{"formula": "Ta3Nb2C5", "sg": "Immm", "case": "neutral missing Ta atom (site 1 of 2), 50-atom supercell, referenced to the pure elements", "xc": "AM05", "remark": "doubtful: it includes the strain energy of another functional's geometry", "defect formation energy [eV]": 4.8}
{"formula": "TiZn6", "sg": "R-3m", "case": "neutral antisite Ti on the Zn sublattice (next to 3 Ti and 8 Zn), in the zinc-rich limit, using a cell of 28 atoms", "xc": "LDA", "remark": "doubtful: it includes the strain energy of another functional's geometry", "defect formation energy [eV]": 1.2}
{"formula": "In3Ga2P2Sb3", "sg": "C2", "case": "neutral Ga vacancy, 30-atom cell, from the pure elements", "xc": "PBEsol", "defect formation energy [eV]": 2.5}
{"formula": "ScZnGa5", "sg": "P4/mmm", "case": "neutral Ga interstitial, 28-atom cell, from the pure elements", "xc": "LDA", "remark": "doubtful: it includes the strain energy of another functional's geometry", "defect formation energy [eV]": 0.6}